First-principles data

Within MACE-MPA-0 (machine-learned potential), zinc-blende gallium bismuthide is found to have a unit-cell volume (Z = 4) of 259.8 Å³.

TiMo3 in Fm-3m was studied in OFR2, where its unit-cell volume (16 atoms) equals 245.8 Å³.

Within r2SCAN, C15 TaCo2 in Fd-3m is found to have a unit cell volume of 308.1 Å³ and a number of atoms in the cell of 24.

Within PBE, titanium orthosilicate (TiSiO4) in Cmmm is found to have a volume of the unit cell (Z = 2) of 112.3 Å³.

B4NP2As in R3m was studied in GFN1-xTB (tight binding), where its unit-cell volume (hexagonal axes) equals 259.3 Å³ and its number of atoms in the cell equals 24.

Within HSE06, Mg4Pt4Zn3In in P-43m is found to have a unit-cell volume of 233.4 Å³ and a number of atoms in the cell of 12.

Within PBEsol, FeB-type zirconium monosilicide is found to have a unit cell volume of 138.2 Å³, a number of formula units Z of 4 and a volume per atom of 17.28 Å³.

Mg2ZnGa5 in Cmmm was studied in r2SCAN, where its volume of the unit cell (Z = 2) equals 279.2 Å³ and its volume per atom equals 17.45 Å³.